Within r²SCAN+U, monoclinic Cs₂Mn(AsO₄)(CO₃) (P2₁/m) is found to have an average Bader volume per Cs atom of 34.4 Å^3, an average Bader volume per Mn atom of 9.8 Å^3, an average Bader volume per C atom of 3.4 Å^3, an average Bader volume per As atom of 8.4 Å^3 and an average Bader volume per O atom of 17.1 Å^3.
Within DFT-r2SCAN, triclinic BaRuO₄Cl (P1̄) is found to have a minimum Ru–O interatomic distance of 1.70 Å, a minimum Ba–O interatomic distance of 2.76 Å and a minimum Ba–Cl interatomic distance of 3.06 Å.
HfTi2NiPd3As4 (Pm) was studied in DFT-r2SCAN, where its Hf 5d contribution to N(E_F) in states per eV per Hf atom equals 0.29, its Ti 3d contribution to N(E_F) in states per eV per Ti atom equals 0.57, its Ni 3d contribution to N(E_F) in states per eV per Ni atom equals 0.22, its Pd 4d contribution to N(E_F) in states per eV per Pd atom equals 0.082, its As 4s contribution to N(E_F) in states per eV per As atom equals 0.005 and its As 4p contribution to N(E_F) in states per eV per As atom equals 0.066.
Within r²SCAN+rVV10, wurtzite-derived Mg2SbN3 (Cmc21) is found to have a ΔH_f of -0.58 eV per atom.